compound & symmetry & case & theory & AMSET input static dielectric constant ε$_{0}$ & effective polar-optical-phonon (POP) energy [meV] \\
\hline
Ag$_{4}$MgCdGe$_{2}$Te$_{8}$ & No. 81 & temperature: 900, bands: hse06, carriers: holes, doping: 19 & phonons at Γ and the response to a field (r2SCAN) & 12.9 & 18 \\
spinel ZnSc$_{2}$S$_{4}$ & - & - & phonons at Γ and the response to a field (r2SCAN+rVV10) & 15.2 & 44 \\
Ga$_{4}$Se$_{3}$ & No. 58 & temperature: 300, bands: hse06, carriers: holes, doping: 19 & phonons at Γ and the response to a field (r2SCAN+rVV10) & 24.0 & 18 \\
MgGe$_{3}$Te$_{4}$ & No. 8 & temperature: 600, bands: hse06, carriers: holes, doping: 19 & phonons at Γ and the response to a field (r2SCAN+rVV10) & 82.0 & 20 \\
Cu$_{2}$ZrSe$_{3}$ & No. 12 & - & phonons at Γ and the response to a field (r2SCAN+rVV10) & 15.8 & 26 \\
AgCu$_{3}$O$_{2}$ & No. 214 & temperature: 600, bands: hse06, carriers: electrons, doping: 19 & phonons at Γ and the response to a field (r2SCAN+U) & 7.6 & 31 \\
CsSn$_{2}$(AsO$_{4}$)$_{3}$ & No. 148 & temperature: 900, bands: hse06, carriers: holes, doping: 19 & phonons at Γ and the response to a field (r2SCAN) & 7.6 & 52 \\
Mg$_{3}$MoO$_{6}$ & No. 146 & - & phonons at Γ and the response to a field (r2SCAN) & 17.2 & 80 \\
LaNb$_{3}$S$_{6}$ & No. 182 & temperature: 900, bands: hse06, carriers: holes, doping: 19 & phonons at Γ and the response to a field (r2SCAN+rVV10) & 14.7 & 22 \\
ilmenite NaBiO$_{3}$ & No. 148 & - & phonons at Γ and the response to a field (r2SCAN) & 9.6 & 53 \\
CsBe4P3 & P4/mmm & - & phonons at Γ and the response to a field (r2SCAN+rVV10) & 14.5 & 35 \\
BaGe$_{2}$ & No. 62 & temperature: 600, bands: hse06, carriers: holes, doping: 19 & phonons at Γ and the response to a field (r2SCAN+rVV10) & 18.6 & 15 \\